Computed values

half-Heusler HfIrBi / r²SCAN / shear modulus (VRH average): 61.61 GPa / modulus of elasticity (Hill average): 162.9 GPa / elastic modulus C11: 236.8 GPa / elastic modulus C12: 110.3 GPa / elastic modulus C44: 60.53 GPa / Poisson's ratio νH in the Hill approximation: 0.322